{"formula": "Cu3Al(001) on top of Sc2C(01-11)", "xc": "r²SCAN+rVV10", "work of separation W_sep [J/m2]": 2.52, "smallest cross-interface atomic separation [Å]": 2.05, "CPD [eV]": 1.67}
{"formula": "monoclinic Pt1 S4 Se2 Ta2", "sg": "C2/m, monoclinic", "xc": "r²SCAN+rVV10", "electronic density of states N(EF) with SO coupling [per eV per atom]": 0.14}
{"formula": "WSe2 on HfS2", "xc": "HSE06 with r²SCAN's spin-orbit shift", "calculated band gap of the bottom layer [eV]": 2.01, "calculated band gap of the top layer [eV]": 1.72}
{"formula": "ZrMo2 on 3C-SiC(110)", "xc": "r²SCAN with HSE06 band edges", "remark": "this method failed its lab check", "ΦBn [eV]": 0.40, "ΦBp [eV]": 1.82}
{"formula": "MgZnS2", "sg": "Pna21", "xc": "DFT (r2SCAN)", "lowest optical phonon frequency at Γ (imaginary shown as negative) [cm^-1]": 75.49, "mean electronic dielectric constant ε∞": 4.486, "mean long-wavelength refractive index": 2.118}
{"formula": "tetragonal Zr4PdSi (zirconium palladium silicide)", "sg": "P4/mcc, tetragonal", "xc": "DFT (r2SCAN)", "bulk modulus [GPa]": 130}
{"formula": "rhombohedral ordered SrSe0.5Te0.5", "sg": "R-3m, rhombohedral", "xc": "DFT (r2SCAN)", "lowest optical phonon frequency at Γ (imaginary shown as negative) [cm^-1]": 96.00, "mean electronic dielectric constant ε∞": 5.056, "average κL at 300 K [W/m-K]": 6.944, "lattice thermal conductivity κ⊥ (normal to c) at 300 K [W/m-K]": 6.617, "c-axis phonon thermal conductivity κph at T = 300 K [W/m-K]": 7.597, "direction-averaged lattice contribution to the thermal conductivity at 300 K with every element isotopically pure [W/m-K]": 7.214}
{"formula": "zinc blende gallium(III) arsenide", "case": "migration of the S_As–V_As pair, 2+ charge state", "xc": "RPA+ on r²SCAN's orbitals", "remark": "The guest and the vacancy have formal charges of one sign, so they may repel, and be kept together only by the definition; this method missed its lab check", "barrier to long-range migration in 3D [eV]": 2.31}